Simulation summary

We ran CHGNet 0.3.0 (machine-learned potential) on hexagonal FeNi4Pr in P-6m2 and found that its unit cell volume (Z = 1) is 86.60 Å³ and its volume per atom is 14.43 Å³.
We ran GGA-PBEsol on rhombohedral AlGaO3 in R32 and found that its unit-cell volume (hexagonal axes) is 274.8 Å³ and its number of atoms in the cell is 30.
We ran PET-MAD-S 1.6+D3(BJ) (machine-learned potential) on cubic GeN8PbSi4 in F-43m and found that its unit cell volume is 527.9 Å³ and its number of formula units Z is 4.
When cubic CmO2 in Fm-3m is calculated with r²SCAN, the cell volume V (12 atoms) is 158.3 Å³.